First-principles data

crystal  space group  system  theory  remark  result
AgNi2O6Ru  R3  -  r2SCAN+U  -  electron occupation of the 2p subshell per oxygen atom 4.9; centroid of the occupied O 2p PDOS (E_VBM = 0) -3.67 eV
YCuW2O8  P-1  Zr on Y's site  r2SCAN with HSE06 band edges  further charges may be stable  luminescence band width at 300 K for capture of a hole by the defect with charge 0 0.49 eV